Calculated properties

FeLaGe3 (space group I4mm) was studied in LDA, where its cell volume (Z = 2) equals 178.6 Å³.
Within MACE-MPA-0 (machine-learned potential), Ir2PuSi2 (space group P4/nmm) (remark: not the ground state) is found to have a cell volume (Z = 2) of 170.8 Å³.
Within r2SCAN+D3(BJ), Nb4TeS (space group Imma) is found to have a cell volume of 485.5 Å³ and a number of atoms in the cell of 24.
TaNbGe2 (space group P-6m2) was studied in PET-MAD-S 1.6 (machine-learned potential), where its cell volume equals 87.17 Å³ and its number of atoms in the cell equals 4.
delafossite CuScO2 (space group R-3m) was studied in r²SCAN, where its cell volume (hexagonal axes) equals 152.5 Å³ and its number of atoms in the cell equals 12.
Within r²SCAN, Ga2Sr5 (space group C2/c) is found to have a cell volume of 1137 Å³ and a number of atoms in the cell of 28.
SbCl3 (space group P63) was studied in AM05 (remark: doubtful: it relaxed to a cell whose proportions differ from the given one's by over 8%), where its cell volume (8 atoms) equals 312.8 Å³.
In2Lu2La2O (space group I4/mmm) was studied in HSE06, where its cell volume (14 atoms) equals 373.5 Å³.
Within rev-vdW-DF2, In4AlSb5 (space group R3m) is found to have a cell volume (hexagonal axes, 30 atoms) of 1060 Å³.
CdGa2S4 (space group Cccm) was studied in PET-OMat-S (machine-learned potential), where its cell volume (Z = 4) equals 612.7 Å³.
Within HSE06, ZnSnSe2 (space group Cm) is found to have a cell volume of 457.3 Å³ and a number of formula units Z of 4.
Within r²SCAN, GaAc2LuO6 (space group Fm-3m) is found to have a cell volume of 546.4 Å³ and a number of formula units Z of 4.
Within r²SCAN, Rh4Sr2B3 (space group C2) is found to have a cell volume (Z = 2) of 291.1 Å³.
InSb3S2Te4 (space group P1) was studied in rVV10, where its cell volume (10 atoms) equals 314.6 Å³.
Within r²SCAN, V16Zn7EuO48 (space group C2/m) is found to have a cell volume of 1621 Å³, a number of atoms in the cell of 144 and a volume per atom of 11.26 Å³.
α-Ga4GeO8 (space group C2/m) was studied in MACE-MPA-0 (machine-learned potential), where its cell volume equals 293.9 Å³ and its number of atoms in the cell equals 26.
zinc blende TaN was studied in PBEsol, where its cell volume equals 104.8 Å³, its number of formula units Z equals 4 and its volume per atom equals 13.09 Å³.
B3NAs2 (space group P3m1) was studied in PET-OMAD-S (machine-learned potential), where its cell volume (12 atoms) equals 133.0 Å³.
Within r²SCAN, Au7Ge (space group Fm-3m) is found to have a cell volume (Z = 4) of 565.1 Å³ and a volume per atom of 17.66 Å³.
Sb3Se4 (space group P63/m) was studied in r²SCAN, where its cell volume (14 atoms) equals 399.2 Å³.
Within r2SCAN+U+rVV10, CrIn2KCl6 (space group P21/c) is found to have a cell volume (Z = 2) of 544.0 Å³ and a volume per atom of 27.20 Å³.
TaAs (space group I41md) was studied in WC, where its cell volume equals 137.1 Å³ and its number of atoms in the cell equals 8.
Hg3MgS4 (space group R3m) was studied in PET-OMAD-S (machine-learned potential), where its cell volume (hexagonal axes) equals 590.0 Å³, its number of formula units Z equals 3 and its volume per atom equals 24.58 Å³.
Within r²SCAN, AsNO (space group Cc) is found to have a cell volume of 178.9 Å³, a number of atoms in the cell of 12 and a volume per atom of 14.91 Å³.